Simulation summary

Calculations on CaLa2Zn3 (space group P4/mmm, #123) with HISS yield a lowest optical-branch frequency at the BZ center (negative for an imaginary mode) of 65.10 1/cm.